r2SCAN meta-GGA gives the (100) surface of BiIrSe in P213 (remark: on (100), next to Ir) an energy of H2's fragments side by side in r2SCAN of -0.81 eV.